Q: What does PBEsol+DMFT give for CaCrMnP2 (space group No. 119)?
A: The linear specific heat coefficient γ is 48.675 mJ/(mol K²).

Q: What does r²SCAN give for Cu6Sn5 with 2 of 12 Cu atoms replaced by Zn?
A: The volume change on formation from the elements is -4.74 %, the energy of formation ΔE_f is -0.0251 eV/atom and the formation energy relative to competing phases is 0.034 eV/atom.

Task: estimate the r²SCAN result for Ba2CaCu2MoO8 (space group No. 123).
Answer: distance to the convex hull 78 meV atom⁻¹, cohesive energy E_c 5.27 eV per atom, total DOS at the Fermi energy 0.10 per eV per atom, bare electronic specific heat coefficient γ 3.2 mJ/(mol K²) and D_calc 6.04 g/cm^3

Task: estimate the PBEsol+DMFT result for Ti2Cu3 (space group No. 139).
Answer: linear specific heat coefficient γ 19.820 mJ/(mol K²)

Task: estimate the r²SCAN result for TiS (space group P63/mmc).
Answer: distance to the convex hull 65 meV atom⁻¹, cohesive energy E_c 5.40 eV per atom, total DOS at the Fermi energy 0.71 per eV per atom, bare electronic specific heat coefficient γ 3.32 mJ/(mol K²) and D_calc 4.48 g/cm^3
When it is measured, the density is 4.46 g/cm³.

Task: estimate the r²SCAN result for Hf3Cu (space group No. 223).
Answer: distance to the convex hull 193 meV atom⁻¹, cohesive energy E_c 5.67 eV per atom, total DOS at the Fermi energy 1.02 per eV per atom, bare electronic specific heat coefficient γ 9.60 mJ/(mol K²), D_calc 12.89 g/cm^3 and ΔH_f (incl. SOC) 0.080 eV per atom

Task: estimate the PBEsol+DMFT result for FeCo2AlC (space group P4/mmm).
Answer: linear specific heat coefficient γ 21.515 mJ/(mol K²)

Task: estimate the PBEsol+DMFT result for Ta7VCr2Mn2 (space group No. 107).
Answer: linear specific heat coefficient γ 24.00 mJ/(mol K²)

Q: What does r²SCAN give for LaRhIn (space group No. 189)?
A: The distance to the convex hull is 14 meV atom⁻¹, the cohesive energy E_c is 4.73 eV per atom, the total DOS at the Fermi energy is 0.77 per eV per atom, the bare electronic specific heat coefficient γ is 5.43 mJ/(mol K²) and the D_calc is 8.49 g/cm^3.

Q: What does r²SCAN give for Fe3CuN (space group No. 221)?
A: The distance to the convex hull is 70 meV atom⁻¹, the cohesive energy E_c is 4.54 eV per atom, the total DOS at the Fermi energy is 0.63 per eV per atom, the bare electronic specific heat coefficient γ is 7.40 mJ/(mol K²) and the D_calc is 7.51 g/cm^3.

Task: estimate the PBEsol+DMFT result for WRuCoNi (space group No. 47) ((001)-plane biaxial strain: +1%).
Answer: linear specific heat coefficient γ 17.496 mJ/(mol K²)

Q: What does r²SCAN give for Sr2CaPd6PtB2 (space group No. 166)?
A: The distance to the convex hull is 19 meV atom⁻¹, the cohesive energy E_c is 4.69 eV per atom, the total DOS at the Fermi energy is 0.17 per eV per atom, the bare electronic specific heat coefficient γ is 4.7 mJ/(mol K²), the D_calc is 8.62 g/cm^3 and the ΔH_f (incl. SOC) is -0.657 eV per atom.

Q: What does r²SCAN give for In6Ga8Sn (space group R-3)?
A: The distance to the convex hull is 80 meV atom⁻¹, the cohesive energy E_c is 2.61 eV per atom, the total DOS at the Fermi energy is 0.40 per eV per atom, the bare electronic specific heat coefficient γ is 14.2 mJ/(mol K²), the D_calc is 6.40 g/cm^3 and the ΔH_f (incl. SOC) is 0.079 eV per atom.

Task: estimate the r²SCAN result for Fe2Co (space group No. 12).
Answer: distance to the convex hull 32 meV atom⁻¹, cohesive energy E_c 4.82 eV per atom, total DOS at the Fermi energy 0.34 per eV per atom, bare electronic specific heat coefficient γ 2.43 mJ/(mol K²) and D_calc 8.23 g/cm^3

Task: estimate the r²SCAN result for Zr2SbP (space group P63/mmc).
Answer: 50 K vibrational entropy 8.8 J/(mol K), 100 K vibrational entropy 35.6 J/(mol K), 200 K vibrational entropy 84.4 J/(mol K), 298 K vibrational entropy 119.2 J/(mol K), 600 K vibrational entropy 185.6 J/(mol K) and 1000 K vibrational entropy 236.0 J/(mol K)

Task: estimate the r²SCAN result for TmAsS (space group No. 62).
Answer: distance to the convex hull 0.0 meV atom⁻¹, total DOS at the Fermi energy 0.009 per eV per atom, bare electronic specific heat coefficient γ 0.06 mJ/(mol K²) and D_calc 7.67 g/cm^3